DFT results

crystal & symmetry & functional & remark & result \\
\hline
hexagonal Ni$_2$SbTe$_2$ & P6$_3$/mmc & r²SCAN+rVV10 & - & unit cell volume (10 atoms) 208.3 Å³; volume per atom 20.83 Å³ \\
monoclinic Ba$_5$SrPd$_4$Cd$_4$ & C2/m & DFT-PBEsol & doubtful: it relaxed to a cell whose proportions differ from the given one's by over 8% & unit cell volume 846.4 Å³; number of formula units Z 2; volume per atom 30.23 Å³ \\
tetragonal Pb$_2$VO$_4$ & I4/mmm & DFT-PBEsol & - & unit cell volume (14 atoms) 186.3 Å³ \\
trigonal CaPr$_3$Ga$_2$ & P$\bar{3}$m1 & DFT-r2SCAN & - & conventional cell volume (6 atoms) 169.8 Å³ \\
r-BN & - & rev-vdW-DF2 & - & unit-cell volume (hexagonal axes) 53.02 Å³; number of atoms in the cell 6; volume per atom 8.837 Å³ \\
DyMgAl & P-62m & DFT-r2SCAN & - & volume of the conventional unit cell (Z = 3) 211.6 Å³ \\
helvine (Be$_3$Mn$_4$Si$_3$O$_{12}$S) & - & rev-vdW-DF2 & - & cell volume V 564.9 Å³; number of formula units Z 2 \\
orthorhombic Li$_2$CrHO$_2$ & Imm2 & DFT-r2SCAN & - & volume of the unit cell 98.16 Å³; number of formula units Z 2 \\
Zr2SnSSe5 & P3m1 & rev-vdW-DF2 & - & unit cell volume (9 atoms) 226.3 Å³ \\
trigonal Hf$_2$S & P$\bar{3}$m1 & DFT-r2SCAN & - & unit-cell volume (Z = 1) 57.93 Å³ \\
L12 PdCu$_3$ & - & optB86b-vdW & - & unit cell volume (Z = 1) 50.16 Å³; volume per atom 12.54 Å³ \\
Ba4Cu6F19 & I23 & r²SCAN+U & - & volume of the unit cell 832.3 Å³; number of atoms in the cell 58 \\